DFT results

compound & space group & theory & result \\
\hline
AgRu(PO4)2 & C2/m & r2SCAN & average phonon frequency 464 cm-1; Debye temperature from the mean phonon frequency 890 K; max. phononic bandgap width 164 cm-1; ZPE 86.3 meV/atom; constant-volume specific heat capacity at 298 K 0.503 J g⁻¹ K⁻¹ \\
MoHf3N4 & Pmm2, #25 & r2SCAN+rVV10 & V/N 11 Å3/atom \\